Simulation summary

* RhCu in P3m1, on the lattice of AlCu: PBEsol ρ(300 K) 15.2 μΩ cm